[r²SCAN] double perovskite cesium silver antimony bromide: lowest ω_opt(Γ) (< 0 if imaginary) = 12.24 cm^-1
[GGA-PBEsol] InYScAl [F4̄3m]: lowest ω_opt(Γ) (< 0 if imaginary) = 153.4 cm^-1
[GGA-PBEsol] NiGeN₂ [P6₃/mmc]: lowest ω_opt(Γ) (< 0 if imaginary) = 54.09 cm^-1
[r²SCAN] LaPdSi [P6̄m2], uniaxial strain ∥ [11̄00]: +2.4%: lowest ω_opt(Γ) (< 0 if imaginary) = 97.22 cm^-1
[r²SCAN] hcp silver [P6₃/mmc], strained +2.25% in shear between [112̄0] and [0001]: lowest ω_opt(Γ) (< 0 if imaginary) = 63.10 cm^-1
[MACE-MPA-0 (machine-learned potential)] Mn2AlB2 MAB phase [Cmmm], +3% biaxial strain in the (001) plane, other dimensions held: lowest ω_opt(Γ) (< 0 if imaginary) = 166.1 cm^-1
[PET-OMat-S (machine-learned potential)] TiZnSb [P4/nmm]: lowest ω_opt(Γ) (< 0 if imaginary) = 60.93 cm^-1
[PET-OMat-S (machine-learned potential)] Ti2Co [I4/mmm], at 2 GPa: lowest ω_opt(Γ) (< 0 if imaginary) = 184.9 cm^-1